Simulation summary

Task: estimate the SG4 result for strontium chromate (SrCrO$_4$) [Pnma, #62] (remark: doubtful).
Answer: hole eff. mass (directional harmonic avg.) 2.371 mₑ

Q: What does r2SCAN give for orthorhombic ZnGeN2 [Pna21]?
A: The formation energy from the elements is -0.32 eV per atom.

Task: estimate the r2SCAN+rVV10 with HSE06 band edges result for P42/mnm GeO2(100) on Pnnm InS(010).
Answer: valence-band edge of GeO$_2$ above that of InS -2.07 eV and conduction-band edge of GeO$_2$ above that of InS -0.21 eV

Task: estimate the PET-OMat-S+D3(BJ) (machine-learned potential) result for Sr2LuPO6 [Fm-3m] (started as Fm-3m).
Answer: mean atomic volume 11.7 Å^3/atom

Task: estimate the r2SCAN+rVV10 result for CuScO$_2$(11-22) on top of AgAlS$_2$(101), coincidence cell 2.
Answer: work of interfacial separation 1.82 J/m², shortest interatomic distance across the interface 1.75 Å and interface dipole Δ -1.88 eV

Q: What does r2SCAN give for Sc$_4$RuCu$_2$In [R-3m, #166]?
A: The R at λ = 450 nm is 47 %, the R at λ = 550 nm is 45 %, the R at λ = 633 nm is 43 % and the R at λ = 650 nm is 43 %.

In the lab, YCuO2 (phase not stated) shows an optical gap of 3.5 eV.
Task: estimate the DD-PBE0 result for 2H-YCuO2 [P63/mmc].
Answer: computed electronic band gap 4.39 eV

Task: estimate the r2SCAN with spin–orbit coupling result for electrons as charge carriers in 21R-silicon carbide [R3m, #160].
Answer: Seebeck coefficient (1e+18 cm⁻³ doping, 300 K) -534 μV/K, Seebeck coefficient (1e+19 cm⁻³ doping, 300 K) -336 μV/K, Seebeck coefficient (1e+20 cm⁻³ doping, 300 K) -140 μV/K and Seebeck coefficient (1e+21 cm⁻³ doping, 300 K) -36 μV/K

Q: What does r2SCAN give for Na$_2$Zn$_9$Al$_8$ [R-3m, #166]?
A: The mean interband contribution to Im ε between 800 and 2500 nm is 89.4, the volume-normalized absorption cross-section of a small spherical particle in water, averaged over λ = 700–1350 nm is 1.8 μm² per μm³ and the volume-normalized absorption cross-section of a small spherical particle in water, averaged over λ = 400–700 nm is 5.8 μm² per μm³.

Q: What does HSE06 with spin–orbit coupling give for electrons as charge carriers in Al$_2$TeS$_2$ [I4$_1$md, #109]?
A: The Seebeck coefficient (1e+18 cm⁻³ doping, 900 K) is -706 μV/K, the Seebeck coefficient (1e+19 cm⁻³ doping, 900 K) is -508 μV/K, the Seebeck coefficient (1e+20 cm⁻³ doping, 900 K) is -316 μV/K and the Seebeck coefficient (1e+21 cm⁻³ doping, 900 K) is -142 μV/K.

Task: estimate the r2SCAN with HSE06 band edges result for substitutional magnesium on the copper site in CuSi$_2$P$_3$ [Cc, #9] (Δμ at the growth limit of lowest defect ΔH$_f$) (remark: further charges may be stable).
Answer: defect formation enthalpy with the Fermi energy at midgap 0.68 eV

Task: estimate the r2SCAN+rVV10 result for CuBr$_2$·4H$_2$O [P2$_1$/c, #14].
Answer: Pugh's ratio B/G 2.20, speed of longitudinal sound waves 3.50 km/s, shear wave velocity 1.86 km/s, average sound speed v$_{avg}$ 2.08 km/s, Debye temperature (Θ$_D$) 277 K and minimal lattice thermal conductivity (k$_{min}$) 0.81 W/(m K)

Task: estimate the r2SCAN+rVV10 result for C$_5$H$_5$N$_5$O$_5$ [C2/c, #15].
Answer: mean atoms-in-molecules (AIM) basin volume for C 7.6 Å3, mean atoms-in-molecules (AIM) basin volume for H 2.9 Å3, mean atoms-in-molecules (AIM) basin volume for O 14.8 Å3 and mean atoms-in-molecules (AIM) basin volume for N 10.3 Å3

Task: estimate the DD-RSH-CAM result for substitutional fluorine on the sulfur site in cadmium sulfide (CdS) [P6$_3$mc, #186] (on the 2b lattice site, (x, y, z) = (1/3, 2/3, 0.44)) (remark: further charges may be stable).
Answer: ε(1+/1-) − E$_v$ 2.71 eV and E$_c$ − ε(1+/1-) 0.07 eV

Task: estimate the PBEsol result for ordered TiGa$_{0.5}$Al$_{1.5}$ [R-3m, #166] (fixed Hf$_2$GaAl$_3$ cell).
Answer: bulk modulus B 84 GPa

Task: estimate the r2SCAN result for CuInPb$_2$ [P4/nmm, #129].
Answer: theoretical density 9.85 g/cc, energy above the lowest-energy combination of other phases 95 meV/atom, cohesive energy E$_c$ 2.92 eV per atom and D(E$_F$) 0.44 per eV per atom